NbNi4Al in C2/m; r2SCAN; unscreened plasma frequency 3.83 eV; root-mean-square Fermi velocity 2.94 ×10⁵ m/s; figure of merit ρ_0λ 10.7 ×10⁻¹⁶ Ω m²; ω_p,min 2.83 eV; ħω_p (max) 4.56 eV; product of resistivity and electron mean free path along the most favourable axis 7.67 ×10⁻¹⁶ Ω m²
LaMnAsO₆ in P312, No. 149, on the lattice of LaMnSbO6; PBEsol; wavenumber of the lowest-lying optical phonon at the Brillouin zone centre (negative if imaginary) 100.5 cm^-1
Ru(0001) on BeO(11−20) (wurtzite structure); r2SCAN+rVV10; interfacial distance 2.25 Å
monoclinic dicopper tin trisulfide; r2SCAN+rVV10; modulus of rigidity (G) 29 GPa; E 77 GPa
W2MoTe6 in P-6m2; r2SCAN and r2SCAN+rVV10 (remark: signs depend on the cell's orientation); Pockels coefficient r22 0.31 pm/V
Y₂CoB₆ in Pbam, No. 55; r2SCAN; nearest-neighbour B–B distance 1.70 Å; distance between the nearest cobalt and boron atoms 2.31 Å; distance between the nearest yttrium and boron atoms 2.57 Å
Co2Ni5Ga4Sb4 in R3m; HSE06; theoretical band gap 0.00 eV
SrPtWO₆ in P312, No. 149; r2SCAN shifted to the HSE06 gap+SOC; long-wavelength refractive index 2.18; electronic dielectric constant 4.73; optical constant n at 589 nm 2.27; long-wavelength Δn 0.241; birefringence Δn at 589 nm 0.288; Abbe number 16
Sr₃Ga₃SbSi₂O₁₄ in P321, No. 150, substitutional Al impurity at the Si site (Al_Si); r2SCAN with HSE06 band edges; zero-phonon line energy E_ZPL for capture of an electron by the defect with charge 0 4.04 eV; Franck-Condon shift d_FC for capture of an electron by a center of charge 0 1.35 eV; mean phonon energy E_ph for capture of an electron by the 0 charge state 53 meV; lower limit of the Huang-Rhys parameter for electron capture at q = 0 25.5; classical NMP barrier (e⁻ capture, initial charge state 0) 1.34 eV; peak emission energy E_em for electron capture at charge 0 (if radiative) 2.69 eV
PdAuNiSn2 in P3m1; r2SCAN; E_f -0.22 eV atom⁻¹
La₂Ni₃/O-terminated diamond(001) stack; r2SCAN; interfacial energy σ -4.80 J/m²
Mg4Pt2InGe in P-6m2; r2SCAN; reflectance (λ = 450 nm) 46 %; reflectance (λ = 550 nm) 54 %; reflectance (λ = 633 nm) 61 %; reflectance (λ = 650 nm) 61 %